r2SCAN meta-GGA run on Ru2VTi3Si4 (No. 38) finished: unit cell volume = 286.9 Å³, number of formula units Z = 2
r2SCAN meta-GGA run on MgSc2B2O2 (No. 166) finished: unit cell volume (hexagonal axes, Z = 3) = 214.2 Å³
r²SCANh run on AuBaSb (No. 216) finished: unit cell volume = 385.4 Å³, number of atoms in the cell = 12
MACE-MPA-0 (machine-learned potential) run on AlWN2 (No. 156) finished: volume of the unit cell (4 atoms) = 44.56 Å³, volume per atom = 11.14 Å³
r2SCAN meta-GGA run on KLaSe2 (P63/mmc) finished: cell volume = 260.8 Å³, number of formula units Z = 2
SevenNet-l3i5 (machine-learned potential) run on ZrCdPbTe4 (No. 160) finished: unit cell volume (hexagonal axes, Z = 3) = 704.1 Å³
MACE-MPA-0 (machine-learned potential) run on InZrSc (No. 107) (remark: doubtful: it relaxed to a cell whose proportions differ from the given one's by over 8%) finished: conventional cell volume = 136.6 Å³, number of formula units Z = 2
PET-OMat-S (machine-learned potential) run on CoCuLaGe2 (No. 119) finished: conventional cell volume (Z = 2) = 178.9 Å³
DFT-LDA run on LiHfIrSn (F-43m) finished: volume of the conventional unit cell = 254.2 Å³, number of atoms in the cell = 16, volume per atom = 15.89 Å³
r2SCAN meta-GGA run on Pd2ThSi2 (No. 139) finished: cell volume V (Z = 2) = 178.5 Å³
GGA-PBEsol run on CrAuS2 (No. 13) (remark: not the ground state) finished: conventional cell volume = 143.3 Å³, number of formula units Z = 2
r2SCAN meta-GGA run on Bi3AuNi (No. 11) finished: volume of the conventional unit cell (Z = 2) = 250.3 Å³